Task: estimate the DFT (r2SCAN) result for MgPd6In8 [R-3].
Answer: shear modulus μ 43.4 GPa, Young's modulus of elasticity 114 GPa, negative ratio of transverse to axial strain 0.32, calculated density 8.86 g/cm³, bulk modulus under hydrostatic loading 102 GPa and universal anisotropy index (5G_V/GR + KV/KR − 6) 0.19

Task: estimate the r²SCAN+rVV10 with HSE06 band edges result for P-3m1 Sm2O2Se(01-11) on R3m BaTiO3(11-20) (remark: 4f levels left out).
Answer: band offset VBM(Sm2O2Se) − VBM(BaTiO3) 2.51 eV and band offset CBM(Sm2O2Se) − CBM(BaTiO3) 1.82 eV

Q: What does MACE-MPA-0 (machine-learned potential) give for FeNiSi2 [P4/mmm]?
A: The average volume per atom is 10.6 Å^3/atom.

Q: What does r²SCAN+rVV10 give for C26H8F2N4S4 [P-1]?
A: The hole mass 8° off the c-axis is 3.0 m_0, the hole effective mass at 23° from the b axis is 21 m_0 and the hole effective mass mh* at 16° from the (100) normal is 42 m_0.

Q: What does DFT (r2SCAN) give for SrMgGe [Pnma]?
A: The average volume per atom is 25.8 Å^3/atom.

Task: estimate the DFT (r2SCAN) result for ScZr2Al [P4/mmm].
Answer: bulk modulus 89 GPa

Q: What does r²SCAN+rVV10 give for a film of PrHg(100) on YInO3(10-10)?
A: The shortest nearest-neighbour distance across the interface is 2.19 angstrom and the interfacial dipole is 0.14 eV.

Task: estimate the DFT (r2SCAN) result for Ge5Te6 [R-3m].
Answer: ωp (E ∥ a) 3.4 eV and plasma energy along the c axis 2.4 eV

Task: estimate the r²SCAN+rVV10 result for Br2Cl [Cmcm].
Answer: formation energy from the elements 0.03 eV atom⁻¹

Q: What does DFT (r2SCAN) give for Nb2TaVSi4Sb4 [I4mm]?
A: The electronic density of states near the Fermi level (within about 0.4 eV) is 0.222 states/eV per atom.

Task: estimate the r²SCAN + spin-orbit coupling result for InF [P63/m].
Answer: magnitude of the valence-band spin splitting 0.00 meV, valence-band spin-splitting strength αv 0.00 eV Å, CB spin splitting 0.00 meV and spin-splitting coefficient α for conduction electrons 0.00 eV Å

Q: What does r²SCAN+rVV10 give for Rb2NdSmS4 [P2/m] (remark: 4f levels left out)?
A: The E above hull is 1 meV atom⁻¹ and the calculated density is 4.31 g/cm³.

Q: What does r²SCAN+U give for perovskite LuMnO3 (T = 300 K)?
A: The upper cut-off frequency enclosing 50% of the integrated spectral thermal conductivity κ(ω) for 100 nm grains is 81 cm^-1 and the upper cut-off frequency enclosing 90% of the integrated spectral thermal conductivity κ(ω) for 100 nm grains is 424 cm^-1.

Q: What does DFT (r2SCAN) give for VCo5Pt6 [Immm]?
A: The density of electronic states at εF is 0.47 per eV per atom.

Task: estimate the hybrid DFT (HSE06) result for interstitial O in CaSi(BO3)2 [R-3].
Answer: (2+/0) CTL above the VBM 0.54 eV, (2+/0) CTL below the CBM 7.31 eV, acceptor ionization energy (0/-) 3.54 eV, (0/-) CTL below the CBM 4.31 eV, (-/2-) CTL above the VBM 3.86 eV and (-/2-) CTL below the CBM 3.99 eV

Task: estimate the DFT (r2SCAN) result for KCu2AsBr6 [R-3].
Answer: band gap Eg neglecting spin-orbit coupling (r2SCAN) 1.87 eV